Q: What does r²SCAN+rVV10 with independent particles and HSE06's gap, at long wavelengths give for elpasolite ScNaCs2Cl6?
A: The static birefringence Δn (IPA) is 0.000 and the zero-frequency IPA refractive index n(0) is 1.71.

Q: What does r²SCAN with independent particles and HSE06's gap, at long wavelengths give for Al6Sr4O11Te in #8?
A: The static birefringence Δn (IPA) is 0.013 and the zero-frequency IPA refractive index n(0) is 1.78.

Q: What does r²SCAN with independent particles and HSE06's gap, at long wavelengths give for Ca3Sn12B10O30 in #2?
A: The static birefringence Δn (IPA) is 0.095 and the zero-frequency IPA refractive index n(0) is 1.91.

Task: estimate the r²SCAN+rVV10 with independent particles and HSE06's gap, at long wavelengths result for Pt3Rb2S4 in #69.
Answer: static birefringence Δn (IPA) 0.133 and zero-frequency IPA refractive index n(0) 2.50